DFT results

Compound; Space group; Functional; Remark; Magnetic moment [μB per formula unit]
elpasolite Cs₂NaErF₆; -; r2SCAN; 4f moments left out; 0.00
NdHo₃S₆; P2₁/m; r2SCAN; 4f moments left out; 0.00
GdAuGe; P6₃mc; r2SCAN; -; 0.00
Sr-gehlenite (Sr₂Al₂SiO₇); Cmm2; HSE06; -; 0.00
MnCdV₂O₇; C2; HSE06; not the ground state; 5.00
V₂Ni; P4₂/mnm; r2SCAN; the magnetic order is undecided; 0.4
Sr₂MnOsO₆; I4/m; r2SCAN; -; 0.00
Mn₃Pt₁₂Ga; P4/mmm; r2SCAN; -; 13.91
Bi2RuNiO6; P4/mmm; r2SCAN; another spin order may be lower; 3.76
Tl2Ba3SrCu2HgO10; I4mm; r2SCAN+U; -; 0.00
CsCl-type CoHf; -; PBEsol; "not the ground state; doubtful"; 0.66
Ba3Fe2O6; Cm; r2SCAN; -; 0.00
Bi2TiO5; Cmc21; r2SCANh; -; 0.00
AlGeSe; R-3m; r2SCAN+rVV10; -; 0.00
K₃TiSe₃; P2₁/c; r2SCAN+rVV10; the magnetic order is undecided; 0.00
Cr3Te4; I-43m; r2SCAN; -; 10.00